compound & space group & case & method & remark & result \\
\hline
Y$_{12}$Zn$_6$Sn & Im-3 & - & r2SCAN & - & number of interstitial electrons per formula unit 0.98 \\
PuSBr & Pmmn & - & r²SCAN+rVV10 & - & avg. Bader charge (Pu) 1.88 e; avg. Bader charge (S) -1.22 e; avg. Bader charge (Br) -0.66 e \\
zinc-blende SiGe & F-43m & P on Si's site next to a vacancy of Ge, an ordered alloy & HSE06 & P_Si–v_Ge(+1) can rearrange into a lower defect; P_Si–v_Ge(0) can rearrange into a lower defect; at or just beyond a band edge in HSE06 & charge-state transition level (+/0) referenced to the VBM 0.00 eV; charge-state transition level (+/0) under the CBM 1.10 eV \\
SrCoPH & P4/nmm & - & r2SCAN & - & average interband ε₂ between 800 and 2500 nm 6.0 \\
ZrGa2 & I41/amd & - & r2SCAN & - & Zr 4d orbital occupancy per atom 3.2; occupied Zr 4d band center relative to the Fermi level -2.34 eV; Ga 4s orbital occupancy per atom 1.1; occupied Ga 4s band center relative to the Fermi level -6.62 eV; Ga 4p orbital occupancy per atom 2.1; occupied Ga 4p band center relative to the Fermi level -3.41 eV \\
RbUBr4 & C2/c & - & r²SCAN+U & - & n-type DOS effective mass 2.3 m₀; electron effective density of states (Nc) at 300 K 8.8e+19 cm^-3; E(next same-spin CB) − E(lowest CB) 1.46 eV; energy separation to the opposite-spin conduction band minimum 1.16 eV; hole effective mass 0.27 m₀; m*$_{DOS}$,h 1.4 m₀ \\
Ca5Mg4Rh4 & I4/m & - & r2SCAN & - & stiffness matrix element C$_{11}$ 80.1 GPa; stiffness matrix element C$_{12}$ 41.2 GPa; stiffness matrix element C$_{13}$ 42.4 GPa; stiffness matrix element C$_{33}$ 76.5 GPa; stiffness matrix element C$_{44}$ 30.2 GPa; stiffness matrix element C$_{66}$ 31.5 GPa \\
ScZrIr$_2$Ga$_4$ & Amm2 & - & r2SCAN & - & volume-normalised absorption cross-section of a small spherical particle in water over 400–700 nm 16 μm²/μm³; volume-normalised absorption cross-section of a small spherical particle in water over 700–1350 nm 5.1 μm²/μm³ \\
IrNi5Zn6 & Cmmm & (010) surface, 6.1 Å film & PBEsol & - & average DOS within approximately ±0.2 eV of the Fermi level 0.559 states/eV per atom \\
TiAl$_3$ & I4/mmm & - & r2SCAN & - & orientation-averaged linear CTE (1000 K) 11.9 10⁻⁶/K; orientation-averaged linear CTE (1300 K) 12.0 10⁻⁶/K \\
Mo$_4$N$_3$ & Imm2 & - & r2SCAN & - & G-modulus 185 GPa; Young's modulus E 473 GPa; ν 0.28; calculated density 9.31 g cm⁻³; incompressibility K 356 GPa; universal anisotropy index (5G_V/G$_R$ + K$_V$/K$_R$ − 6) 0.04 \\
Sr$_2$Ni$_4$BiSb$_3$ & P-4m2 & - & r2SCAN & - & theoretical bandgap 0.00 eV \\
HfZrC$_2$ & P-6m2 & - & revTPSS & doubtful: it includes the strain energy of another functional's geometry & formation energy from the elements -0.99 eV/atom \\
Sn$_4$Se$_3$Te & - & 2D sheet, biaxially strained in plane by +1.5% & LDA & - & hole effective mass m$_h$* harmonically averaged over directions 0.237 m₀ \\
Mg$_4$Ni$_5$Sb$_4$ & R3m & - & r2SCAN & - & formation energy from the elements -0.38 eV/atom \\
CrHfTiO$_7$ & P-3 & - & r²SCAN+rVV10 & - & theoretical bandgap 2.46 eV \\
Sc3S4 & C2/m & - & r2SCAN & - & nearest-neighbour bond length d(Sc–S) 2.54 angstrom \\
hexagonal close-packed Ru & - & uniaxial strain ∥ [1-100]: +2% & rev-vdW-DF2 & doubtful: the k-mesh, or the interpolation on it, may be too coarse & lowest zone-centre optic mode frequency (negative when imaginary) 191.4 cm^-1 \\
CsEuZnS$_3$ & Cmcm & - & HSE06 & - & theoretical bandgap 1.05 eV \\
BeS & Fm-3m & - & PBEsol & - & total energy per atom referenced to the wurtzite (B4) structure 487.7 meV atom⁻¹ \\
Ba$_4$TeSe$_2$S & Imma & - & r²SCAN+rVV10 & - & E_above_hull 32 meV atom⁻¹; cohesive energy of the solid 4.79 eV/atom; calculated density 4.86 g cm⁻³; SOC-corrected formation energy -2.304 eV/atom \\
Ni$_3$Pt$_2$ & I4/mmm & - & r2SCAN & - & imaginary part of the dielectric constant due to interband transitions at 0.5 eV 87; imaginary part of the dielectric constant due to interband transitions at 0.75 eV 51; imaginary part of the dielectric constant due to interband transitions at 1 eV 44; imaginary part of the dielectric constant due to interband transitions at 1.25 eV 37; imaginary part of the dielectric constant due to interband transitions at 1.5 eV 30; imaginary part of the dielectric constant due to interband transitions at 2 eV 19 \\
SbO(PO$_4$) & C2/c & temp. 300 K & r2SCAN & - & lattice heat conductivity 6.8 W/m·K; isotopically pure lattice thermal conductivity 6.8 W/m·K; lattice thermal conductivity of a polycrystal with 100 nm grains 4.9 W/m·K; phononic thermal diffusivity 3.2 mm²/s; ρc_v 2.15 MJ/(m³ K); heat-capacity-weighted anharmonic linewidth-to-frequency ratio in percent 1.8 \\
Gd$_3$MgPdCd$_2$Ga$_2$ & Amm2 & - & r2SCAN & - & m(Ga) -0.04 μB \\